Q: What does DFT (r2SCAN) give for monoclinic RbLiCu₂(SO₄)₂(OH)·H₂O [Cm, monoclinic]?
A: The electron mass (along b) is 4.7 m_e and the electron mass (at 9° from a) is 38 m_e.

Q: What does PBEsol+DMFT give for rhombohedral CuNi₂PdSc₄ [R3̄m, rhombohedral]?
A: The largest lasting moment of a d shell in the paramagnet is 0.067 μB, the largest instantaneous moment of a d shell is 1.010 μB and the mass enhancement of the quasiparticles is 1.087.